Calculations on orthorhombic ZnMgO₂ [Pna2₁] with r2SCAN, an upper bound yield a potential well depth ΔE of the polar state of 9.2 meV/atom and an energy barrier for polarization reversal of 27.7 meV/atom.
Calculations on monoclinic Er₃PrS₆ [P2₁/m] with r²SCAN yield an average Bader charge of Pr of 1.97 e, an average Bader charge of Er of 1.98 e and an average Bader charge of S of -1.32 e.